First-principles data

formula & symmetry & case & method & remark & result \\
\hline
BaCa2P2 & P-3m1 & electrons & r2SCAN + spin-orbit coupling & - & Seebeck coefficient at 600 K (doping 1e+18 per cm³) -626 μV/K; Seebeck coefficient at 600 K (doping 1e+19 per cm³) -428 μV/K; Seebeck coefficient at 600 K (doping 1e+20 per cm³) -236 μV/K; Seebeck coefficient at 600 K (doping 1e+21 per cm³) -82 μV/K \\
lutetium pyrosilicate & #14 & negative charge carriers (e⁻) & r2SCAN + spin-orbit coupling & - & Seebeck coefficient at 600 K (doping 1e+18 per cm³) -487 μV/K; Seebeck coefficient at 600 K (doping 1e+19 per cm³) -292 μV/K; Seebeck coefficient at 600 K (doping 1e+20 per cm³) -120 μV/K \\
C4H5LiO2 & #15 & valence-band holes & r2SCAN + spin-orbit coupling & - & Seebeck coefficient at 600 K (doping 1e+18 per cm³) 688 μV/K; Seebeck coefficient at 600 K (doping 1e+19 per cm³) 490 μV/K; Seebeck coefficient at 600 K (doping 1e+20 per cm³) 293 μV/K \\
Ag2In2SiSe6 & #9 & valence-band holes & r2SCAN + spin-orbit coupling & The undoped crystal's own electrons and holes change the coefficient by 10 μV/K or more up to 10¹⁸ per cm³ at 900 K, and the second set's often at heavier doping and lower temperature too. Those values hang on the gap, and on giving electrons and holes the same relaxation time. r2SCAN usually makes a gap too narrow. HSE06 gives these bands a gap of 1.41 eV & Seebeck coefficient at 600 K (doping 1e+18 per cm³) 641 μV/K; Seebeck coefficient at 600 K (doping 1e+19 per cm³) 445 μV/K; Seebeck coefficient at 600 K (doping 1e+20 per cm³) 258 μV/K; Seebeck coefficient at 600 K (doping 1e+21 per cm³) 117 μV/K \\